{"compound": "CoH4C6O3", "space_group": "P-1", "method": "r2SCAN+rVV10", "cell volume (28 atoms) [Å³]": 318.6}
{"compound": "Mg17Al11Sn", "space_group": "Cm", "method": "DFT (r2SCAN)", "unit cell volume (Z = 2) [Å³]": 1163}